[r2SCAN+rVV10] fcc Pt(111)/rhombohedral Ga₂O₃(011̄2) interface, fit 2 (remark: this method failed a lab check: work of separation): work of separation = 1.81 J/m²
[LAK] cubic CeSn₃ (Pm3̄m): lattice constant a = 4.833 Å; vs experimental value: a = 4.711 Å (cubic)
[r²SCAN] orthorhombic NbNiRuIr (Pmmm): interband ε2 (0.5 eV) = 45, interband ε2 (0.75 eV) = 37, interband ε2 (1 eV) = 40, interband ε2 (1.25 eV) = 36, interband ε2 (1.5 eV) = 45, interband ε2 (2 eV) = 49
[r2SCAN with HSE06 band edges] cubic InAl₃As₄ (P4̄3m), H in an interstitial position, in the growth regime where the defect forms most readily: formation energy with Fermi level in mid gap = 1.97 eV
[r²SCAN] orthorhombic TiRh₅ (Cmmm), -1% uniaxial deformation along [001]: lattice constant a = 3.817 Å, lattice constant b = 11.53 Å, lattice constant c = 3.776 Å, density = 11.24 g/cm³, mean distance to the nearest neighbour = 2.679 Å, shortest distance from Ti to its first shell of neighbours = 2.685 Å
[vdW-DF2] tetragonal Ru₄Ir₄Co(110) slab (I4/mmm), 11.3 Å thick: work function = 5.56 eV
[r2SCAN+rVV10] a-Hf₂₁.₅Al₉.₂Si₉.₂O₃₀.₁N₃₀.₁ (remark: a learned potential made the glass): density = 7.15 g/cm³
[r²SCAN] Ti4ON4 (Cm), (31-2) surface: surface energy = 1.32 J/m2